First-principles data

Calculations on CaO with r2SCAN+rVV10 yield a total magnetic moment of 0.00 μB/formula unit.
With r2SCAN meta-GGA, we obtain for Co4FeY (space group Cmmm) a total spin moment per formula unit of 8.95 μB.
Calculations on HO2PdSr2 (space group Immm) with r2SCAN+rVV10 yield a magnetic moment of 0.00 μB/formula unit.
With r2SCAN+rVV10, we obtain for Bi2Cu2ScO4Se2 (space group I4/mmm) a magnetic moment of 0.00 μB/formula unit.
With r2SCAN meta-GGA, we obtain for BaHf2O6Sr (space group Cmcm) a magnetic moment of 0.00 μB per formula unit.
With HSE06 hybrid DFT, we obtain for layered α-AlLiO2 a net magnetic moment per f.u. of 0.00 μ_B.
With r2SCAN meta-GGA, we obtain for Hf3Ni4Sb4 (space group I-42m) a magnetic moment of 0.00 μB per formula unit.
With BEEF-vdW, we obtain for CrFe2Ru (space group I-4m2) (remark: doubtful; another spin order may be lower) a magnetic moment of 2.25 μB/formula unit.
With r2SCAN+U, we obtain for AsCrO5 (space group P4/n) a net moment of 1.00 μB/formula unit.
Calculations on LiS2Sc (space group P-3m1) with r2SCAN meta-GGA yield a net magnetic moment of 0.00 μB/formula unit.
Calculations on NpSb (space group P4/mmm) with DFT (PBEsol) yield a net magnetic moment of 4.37 μB/formula unit.
Calculations on 1T-MnSe2 (space group P-3m1) with PBEsol+SOC yield a total magnetic moment per formula unit of 2.92 μB.
Calculations on CrCsS2 (space group R-3m) with r2SCAN meta-GGA (remark: other calculations of this phase find no net moment) yield a total spin moment of 3.0 μB per formula unit.
Calculations on Hf5Hg3N5Sc (space group P3m1) with r2SCAN meta-GGA yield a M_tot of 0.00 μB per formula unit.
With r2SCAN+D4, we obtain for Hf5Nb3Te4 (space group P4mm) a net magnetic moment of 0.00 μB per formula unit.
With vdW-DF-cx, we obtain for NaO6Si2V (space group C2/c) a total spin moment of 2.0 μB/formula unit.
With r2SCAN meta-GGA, we obtain for O3PdSr2 (space group Immm) a total magnetic moment of 0.00 μB per formula unit.
With r2SCAN+U, we obtain for FOTi (space group P4_12_12) a magnetic moment of 1.00 μB/formula unit.
Calculations on Cu7Ga4Zr4 (space group P-43m) with r2SCAN meta-GGA yield a magnetic moment per formula unit of 0.00 μB.
Calculations on I2LaO2U (space group P4mm) with r2SCAN+rVV10 yield a total magnetic moment of 0.00 μB/formula unit.
With DFT (PBEsol), we obtain for Ag2BaSSe3V (space group P1) a total magnetic moment of 1.03 μB/formula unit.
With DFT (PBEsol), we obtain for KN12NaP2Si4Sr4 (space group P2_1) a total magnetic moment per formula unit of 0.00 μB.
Calculations on BaCoO8S2 (space group R-3) with r2SCAN+U (remark: the magnetic order is undecided) yield a net magnetic moment of 3.0 μB per formula unit.
With r2SCAN meta-GGA, we obtain for TaOs (space group P4/mmm) a M_tot of 0.00 μB per formula unit.
Calculations on KNiO5Y2 (space group Immm) with r2SCAN+U yield a net moment of 1.00 μB/formula unit.
With LDA (VWN), we obtain for In2Sc2TiZr (space group P-3m1) (remark: another spin order may be lower) a net magnetic moment of 2.01 μB/formula unit.
With PBEsol+SOC, we obtain for As3PPu4 (space group Pm-3m) (remark: another spin order may be lower) a total magnetic moment of 18.07 μB/formula unit.
With r2SCAN meta-GGA, we obtain for Fe2Ga (space group P-62m) a total magnetic moment per formula unit of 5.21 μB.
With r2SCAN+rVV10, we obtain for CrF5Sc (space group C2/c) (remark: the magnetic order is undecided) a total spin moment per formula unit of 4.00 μB.
Calculations on CoNpTe (space group F-43m) with r2SCAN+rVV10 yield a total spin moment per formula unit of 0.00 μB.
With r2SCAN meta-GGA, we obtain for Ir3Lu2Ru (space group P6_3/mmc) a net magnetic moment of 0.00 μB per formula unit.
With r2SCAN meta-GGA, we obtain for Cs2Se3Zr (space group Cmcm) a net moment per formula unit of 0.00 μB.